- RuSbTe(010) surface (P2$_{1}$, no. 4), outermost layer Te, subsurface Ru: DFT-r2SCAN work function 4.65 eV
- LaNiSi$_{2}$(001) surface (Cmcm, no. 63), outermost layer LaNiSi$_{2}$, subsurface LaNiSi$_{2}$: DFT-r2SCAN work function 3.73 eV